Calculated properties

Q: What does r2SCAN+rVV10 give for the cubic CdS (110)/GaAs (110) interface (remark: this method missed its lab check)?
A: The ΔE_c (CdS relative to GaAs) is -0.64 eV.